First-principles data

r2SCAN+rVV10 gives the (10-14) facet of KLaTe2 (potassium lanthanum telluride) (R-3m) (remark: about 0.5 eV less on a face of like energy) a surface ionization potential (semilocal DFT) of 4.94 eV and a surface semilocal EA of 3.02 eV.
r2SCAN+rVV10 gives the (10-11) facet of As2CdO6 (P-31m) a surface ionization potential (semilocal DFT) of 8.51 eV and a surface semilocal EA of 5.43 eV.
r2SCAN+rVV10 predicts that the (110) facet of chalcopyrite GaLiTe2 has a surface ionization potential (semilocal DFT) of 5.61 eV and a surface semilocal EA of 3.66 eV.
r²SCAN predicts that the (001) facet of ClErO3Ra2 (P4/nmm) (remark: 4f levels left out) has a surface ionization potential (semilocal DFT) of 5.67 eV and a surface semilocal EA of 1.61 eV.